Formula; Symmetry; System; Functional; Remark; Result
PtRuFeNb; Pmmm; -; r2SCAN+SOC; -; "orbital moment per Nb atom (M ∥ a) -0.009 Bohr magnetons; orbital moment per Pt atom (M ∥ a) 0.006 Bohr magnetons"
Rh2CaO4; Pnma; -; HSE06; -; magnetic moment per atom 0.00 μ_B/atom
orthorhombic NiGe(001) on top of tetragonal Si3Ge(210) [diamond structure (310)]; -; -; r2SCAN+rVV10; this method failed a lab check: work of separation; W_sep 2.20 J m⁻²
C13H6S12; P-1; under 0.5 GPa; HSE06+D3; -; electron band mass 2.62 m0
PbCd3S4; Cm; +1% biaxial strain in the (100) plane; PBEsol; -; computed lowest direct band-gap energy E_dir 1.823 eV
ReMoV2; F-43m; at the lattice parameters of V2MoCr; r2SCAN; without LO-TO splitting; maximum zone-center phonon frequency (no LO-TO splitting) 337 1/cm
arsenopyrite-type RuSbTe; -; -; HSE06+SOC; -; "intrinsic conductivity per unit relaxation time (σ/τ) at T = 600 K 0.00037 ×10¹⁸ per Ω m s; intrinsic conductivity per unit relaxation time (σ/τ) at T = 900 K 0.021 ×10¹⁸ per Ω m s"
Sn2Zn6Sc6Si; C2/m; -; PET-OMat-S (machine-learned potential); -; volume 18.8 A^3/atom
amorphous Ta0.5Nb0.3Bi0.2O2.3; -; -; r2SCAN+rVV10; a learned potential made the glass; "Cahill-Pohl lower limit to the thermal conductivity at 300 K 0.65 W/m·K; Cahill–Pohl κ_min(T → ∞) 0.68 W/m·K; longitudinal acoustic velocity 3.55 km s⁻¹; shear wave speed 1.97 km s⁻¹"
AlNi5; Cmmm; -; PBEsol; -; lowest optical phonon frequency at Γ (imaginary shown as negative) 192.1 1/cm
MgGeAs2; I-42d; -; r2SCAN+SOC; -; "Seebeck coefficient S of the undoped material at 600 K -537 μV K⁻¹; Seebeck coefficient S of the undoped material at 900 K -278 μV K⁻¹"
AlCdNO; Pmc21; at the lattice parameters of ZnAlNO; LAK; -; electron band mass 0.29 m0
Sn3MgBa2; Cm; -; r2SCAN; -; "C44 20.0 GPa; C55 20.7 GPa; C66 29.3 GPa; C15 -7.1 GPa; C25 -6.3 GPa; C35 -10.9 GPa"
stannite-type CoCu2SiS4 (101) surface; -; terminated by half a plane of Co, with S beneath; r2SCAN; -; Δz of surface Co (positive away from the slab center) -2.03 angstrom
C4H6CuN8; P21/c; -; r2SCAN+rVV10; -; "ΔE_hull 222 meV per atom; E_coh 4.56 eV/atom; mass density 1.86 g/cm^3"
monoclinic silver(II) oxide; -; -; HSE06+SOC; -; "intrinsic Seebeck coefficient at 600 K with DOS scattering -594 μV K⁻¹; intrinsic Seebeck coefficient at 900 K with DOS scattering -414 μV K⁻¹"
Y3GaO6; Cmc21; (010) surface, ending in 2 O over O and 3 Y; r2SCAN; -; E_surf 1.91 J m⁻²
SnCdSb2; P3m1; -; r2SCAN+rVV10; -; heat of formation 0.01 eV/atom
Ag3BaF12; R-3c; -; r2SCAN; -; "worst-axis ρ0λ 382 ×10⁻¹⁶ Ω m²; charge-current spin polarization Pj -100 %"
Ru2TaP2; P-3m1; -; HSE06; -; average DOS within approximately ±0.2 eV of the Fermi level 0.443 states/eV per atom
Al5CuTe8; C2; -; r2SCAN and r2SCAN+rVV10; signs depend on the cell's orientation; "r12^ion 0.27 pm/V; r61^ion 0.19 pm/V; r32^ion -0.26 pm/V; r43^ion -0.22 pm/V; r22^ion 0.08 pm/V; r52^ion 0.08 pm/V"
silica; I-42d; temperature: 600; r2SCAN; -; "largest principal value of the r2SCAN BTE lattice thermal conductivity tensor at 600 K 5.33 W/m·K; isotope-pure κph at T = 600 K, averaged over directions (BTE, r2SCAN) 5.26 W/m·K; four-phonon scattering rate of heat-carrying phonons normalized to their total rate at 600 K (Boltzmann equation, r2SCAN functional) 40.0 %; phonon mean free path at 50% cumulative lattice thermal conductivity at 600 K (BTE, r2SCAN) 3.4 nm; κph,a (600 K, r2SCAN BTE) 5.33 W/m·K; lattice thermal conductivity along the b axis at 600 K (BTE, r2SCAN) 5.33 W/m·K"
RbNdMo2O8; Pbcn; -; r2SCAN; -; "dNN(Mo–O) 1.72 angstrom; dNN(Nd–O) 2.38 angstrom; dNN(Rb–O) 2.85 angstrom"
Fr3O4At; Imm2; -; r2SCAN+rVV10; -; heat of formation -1.16 eV/atom